beta-FeB by PET-OMat-S (machine-learned potential) → unit cell volume 63.75 Å³, number of atoms in the cell 8
tetragonal Pb<sub>2</sub>Rh (I4/mcm) by PBEsol → cell volume V (12 atoms) 259.4 Å³
rhombohedral KNb(BO<sub>3</sub>)<sub>2</sub> (R-3m) by r2SCAN → conventional cell volume (hexagonal axes) 376.8 Å³, number of atoms in the cell 30
monoclinic InCr<sub>5</sub>S<sub>8</sub> (C2/m) by MACE-MPA-0 (machine-learned potential) → unit-cell volume (28 atoms) 536.5 Å³
Ni2Pt2Al (C2/m) by PBEsol → conventional cell volume (Z = 2) 128.7 Å³
cubic ZnCd<sub>3</sub>O<sub>4</sub> (P-43m) by SevenNet-l3i5 (machine-learned potential) → unit cell volume 126.6 Å³, number of formula units Z 1
monoclinic SnTaNbO<sub>6</sub> (Cm) by HSE06 → unit cell volume 271.0 Å³, number of atoms in the cell 18
trigonal NaTi<sub>2</sub>N<sub>3</sub> (P-3m1) by r2SCAN → volume of the unit cell 63.54 Å³, number of atoms in the cell 6, volume per atom 10.59 Å³
orthorhombic BaLaSmCuO<sub>5</sub> (Cmmm) by r²SCAN+U → volume of the conventional unit cell 529.2 Å³, number of atoms in the cell 36, volume per atom 14.70 Å³
GaAlNAs (Cc) by HSE06 → cell volume V (Z = 4) 252.5 Å³, volume per atom 15.78 Å³
BaYAg2 (P4/mmm) by PBEsol → volume of the conventional unit cell 107.6 Å³, number of atoms in the cell 4
PbO (P4/nmm) by r2SCAN → unit-cell volume (Z = 2) 84.76 Å³
orthorhombic CsMg<sub>2</sub>Cd<sub>2</sub>As<sub>3</sub> (Pmmm) by PBEsol+D3(BJ) → unit cell volume 197.4 Å³, number of atoms in the cell 8, volume per atom 24.67 Å³
tetragonal SrPtGe<sub>3</sub> (I4mm) by r²SCAN+rVV10 → unit cell volume (Z = 2) 203.4 Å³
monoclinic Cs<sub>2</sub>AcLaSe<sub>2</sub>S<sub>2</sub> (P2/m) by PBEsol → unit-cell volume (Z = 1) 276.1 Å³, volume per atom 34.51 Å³
trigonal K<sub>2</sub>AlO<sub>2</sub>F (P-3m1) by r2SCAN → unit-cell volume (Z = 1) 76.00 Å³
TaW2MoSi8 (P2/m) by r2SCAN → unit cell volume (12 atoms) 164.1 Å³
WRu2Si (P4/mmm) by PBEsol → volume of the conventional unit cell 53.32 Å³, number of formula units Z 1
hexagonal Co<sub>7</sub>Ag (P-6m2) by PBEsol → volume of the conventional unit cell 89.13 Å³, number of atoms in the cell 8
rock-salt YS (Fm-3m) by PBEsol → conventional cell volume 162.4 Å³, number of atoms in the cell 8, volume per atom 20.30 Å³
hexagonal Ta<sub>3</sub>SiC<sub>2</sub> (P6<sub>3</sub>/mmc) by r2SCAN → conventional cell volume (12 atoms) 153.5 Å³
orthorhombic WGaSi (Cmce) by r2SCAN → cell volume (48 atoms) 788.6 Å³
LuPd3 (Pm-3m) by OFR2 → unit cell volume (4 atoms) 65.28 Å³
cubic Rb<sub>2</sub>CaCdCl<sub>6</sub> (Fm-3m) by r²SCAN+rVV10 → unit cell volume 1159 Å³, number of atoms in the cell 40
tetragonal Zn<sub>2</sub>STe (I-42d) by MACE-MPA-0 (machine-learned potential) → unit cell volume 391.9 Å³, number of formula units Z 4, volume per atom 24.49 Å³
tetragonal LaNbO<sub>4</sub> (I4<sub>1</sub>/a) by PET-OMat-S (machine-learned potential) → volume of the conventional unit cell (24 atoms) 348.3 Å³
hexagonal Co<sub>7</sub>Pd (P-6m2) by r2SCAN → cell volume V (Z = 1) 90.30 Å³
orthorhombic VHf<sub>2</sub>NbC<sub>4</sub> (Pmmm) by MACE-MPA-0 (machine-learned potential) → unit cell volume 91.64 Å³, number of formula units Z 1, volume per atom 11.46 Å³
orthorhombic CaTi<sub>2</sub>N<sub>3</sub> (Immm) by r2SCAN → unit cell volume (12 atoms) 129.7 Å³
monoclinic MgSnP<sub>2</sub>O<sub>8</sub> (C2/m) by PBEsol → cell volume (Z = 2) 274.8 Å³
tetragonal MgRhGa (I4mm) by r2SCAN → unit cell volume 91.80 Å³, number of formula units Z 2, volume per atom 15.30 Å³
orthorhombic HfNb<sub>2</sub>Mo<sub>3</sub> (Cmmm) by mBEEF → cell volume (12 atoms) 200.6 Å³